- SrAg2F11 (I4/mcm): DFT-r2SCAN separation of the two highest valence bands in the VBM spin channel 0.59 eV
- monoclinic MoYSr2O6 (C2/m): r2SCAN+U separation of the two highest valence bands in the VBM spin channel 1.64 eV
- triclinic Cu5O12P2 (P-1): DFT-r2SCAN separation of the two highest valence bands in the VBM spin channel 0.12 eV
- CaNb3O6 (Immm): DFT-r2SCAN separation of the two highest valence bands in the VBM spin channel 0.00 eV
- tetragonal FeLaO3 (P4mm): r2SCAN+U separation of the two highest valence bands in the VBM spin channel 0.00 eV
- orthorhombic Np2K2O7 (Imma): DFT-r2SCAN separation of the two highest valence bands in the VBM spin channel 0.00 eV, energy distance to the opposite-spin VBM 0.14 eV
- orthorhombic NpAgKTe3 (Cmcm): r2SCAN+rVV10 separation of the two highest valence bands in the VBM spin channel 0.00 eV
- CuAlCl5 (C2/c): r2SCAN+rVV10 separation of the two highest valence bands in the VBM spin channel 0.00 eV
- triclinic WHBr6 (P-1): r2SCAN+U+rVV10 separation of the two highest valence bands in the VBM spin channel 0.27 eV
- Tl2Mn3Cl8 (C2/m): r2SCAN+U+rVV10 separation of the two highest valence bands in the VBM spin channel 0.03 eV
- CsAgPuTe3 (Cmcm): r2SCAN+rVV10 separation of the two highest valence bands in the VBM spin channel 0.00 eV
- tetragonal In2CoTe4 (I-42m): r2SCAN+rVV10 separation of the two highest valence bands in the VBM spin channel 0.06 eV